ScTi₃Mn₈ in #160 by GGA-PBEsol → net moment per formula unit 3.52 μB
Zn₃PI₂Br in #6 by r2SCAN+rVV10 → net moment per formula unit 0.00 μB
Rh₃Sn in #139 by r²SCAN → net moment per formula unit 0.00 μB
Sr2Ag2NpS5 in C2/m by r²SCAN → net moment per formula unit 0.00 μB
NaVMoO6 in Cm by r²SCAN → net moment per formula unit 0.00 μB
Ge₇Si in #6 by r²SCAN → net moment per formula unit 0.00 μB
Mn₂SbVO₆ in #14 by HSE06 (remark: not the ground state) → net moment per formula unit 12.0 μB
Ba₂TaSbO₆ in #146 by r2SCANh → net moment per formula unit 0.00 μB
Ni₃O₄ in #65 by r²SCAN → net moment per formula unit 0.00 μB
Sn₂MoSiO₆ in #146 by r2SCAN+rVV10 (remark: another spin order may be lower) → net moment per formula unit 2.0 μB
Ag₂Al₂TeS₃ in #5 by r2SCAN+rVV10 → net moment per formula unit 0.00 μB
Na₃CrSiCO₇ in #11 by PBEsol+U (remark: other calculations of this phase find no net moment) → net moment per formula unit 3.00 μB